1. monolayer germanium diiodide stacked on monolayer platinum disulfide: HSE06 with r2SCAN's spin-orbit shift calculated band gap of the bottom layer 2.62 eV, calculated band gap of the top layer 2.66 eV
2. Au(001) on Al2O3(01−12) (corundum structure): r2SCAN+rVV10 equilibrium interface separation d_eq 2.29 angstrom
3. MgHg3S4 (P-43m): r2SCAN, static, by perturbation theory max. static d_eff (all polarizations parallel) 52.75 pm/V, static powder d_eff 38.61 pm/V
4. TiCu (Pmma): r2SCAN (remark: doubtful: it relaxed to a cell whose proportions differ from the given one's by over 8%; without LO-TO splitting) ω_max(Γ) 272 cm^-1
5. CdZn3O4 (Pmn21), Li-for-Cd substitution (Li_Cd): r2SCAN with HSE06 band edges (remark: further charges may be stable) transition level ε(−/0) measured from the VBM 0.35 eV, transition level ε(−/0) measured down from the CBM 1.63 eV
6. Ti2CoCuAl4 (R-3m): PBEsol+DMFT maximum PM-phase persistent d-shell moment 0.509 Bohr magnetons, largest instantaneous d-electron local moment 1.774 Bohr magnetons, mass enhancement factor 1.433
7. millerite (nickel sulphide) (R3m): vdW-DF3-opt2 magnetization M 0.00 μ_B/atom
8. La2RuPdN (P4/mmm): r2SCAN EFG tensor eigenvalue V_zz for La -20.4 ×10²¹ V/m², (V_xx − V_yy)/V_zz at the La site 0.50, La NQCC (absolute value) 101 MHz, highest-frequency La NQR line 21.2 MHz, EFG tensor eigenvalue V_zz for Ru -21.1 ×10²¹ V/m², (V_xx − V_yy)/V_zz at the Ru site 0.00
9. Ag3PdNi (P2/m), at 4 GPa: r2SCAN (remark: doubtful) average volume per atom 15.0 Å3/atom
10. ZnCdSn3O8 (Cm), +1.5% uniaxial strain along [010]: PBEsol lowest zone-center optical phonon frequency (negative if imaginary) 93.66 cm^-1
11. Ta6Rh5Pd (Immm): r2SCAN ρλ along the worst axis 8.31 ×10⁻¹⁶ Ω m²
12. melt-quenched amorphous O60In40, holes trapped by the film itself, mean over sites: HSE06 (remark: this method failed its lab check; a learned potential made the glass) transition level ε(+/2+) measured from the VBM 1.71 eV, transition level ε(+/2+) measured down from the CBM 0.41 eV, transition level ε(0/+) measured from the VBM 0.68 eV, transition level ε(0/+) measured down from the CBM 1.44 eV, transition level ε(0/2+) measured from the VBM 1.19 eV, transition level ε(0/2+) measured down from the CBM 0.93 eV
13. La6RhZn (I4/mmm): r2SCAN shear elastic modulus 15.6 GPa, Young's modulus 41.1 GPa, Poisson ratio (ν) 0.32, density ρ 6.65 g/cm³, hydrostatic bulk modulus 37.6 GPa, universal anisotropic index 0.37
14. DyPS4 (I41/acd), at 300 K: r2SCAN upper cut-off frequency enclosing 50% of the integrated spectral thermal conductivity κ(ω) 30 cm^-1, upper cut-off frequency enclosing 90% of the integrated spectral thermal conductivity κ(ω) 60 cm^-1
15. HfAl4C4 (P-3m1): r2SCAN maximum phonon energy 110 meV
16. Ba2Cu2ZrS5 (C2/m), electrons: HSE06 with spin–orbit coupling S at carrier concentration 1e+18 cm⁻³ and T = 900 K -533 μV/K, S at carrier concentration 1e+19 cm⁻³ and T = 900 K -435 μV/K, S at carrier concentration 1e+20 cm⁻³ and T = 900 K -244 μV/K, S at carrier concentration 1e+21 cm⁻³ and T = 900 K -72 μV/K